Calculated properties

At the r2SCAN+U level, CoIrO₄ (Cmmm, orthorhombic) shows a Co 3d partial density of states at the Fermi level per eV per Co atom of 0.22, an Ir 5d partial density of states at the Fermi level per eV per Ir atom of 0.51 and an O 2p partial density of states at the Fermi level per eV per O atom of 0.19.

At the r2SCAN+rVV10 level, Ba₂GeTe₅ (Pnma, orthorhombic) shows a Ba 5d partial density of states at the Fermi level per eV per Ba atom of 0.046, a Ge 4s partial density of states at the Fermi level per eV per Ge atom of 0.21, a Ge 4p partial density of states at the Fermi level per eV per Ge atom of 0.043, a Te 5s partial density of states at the Fermi level per eV per Te atom of 0.004 and a Te 5p partial density of states at the Fermi level per eV per Te atom of 0.13.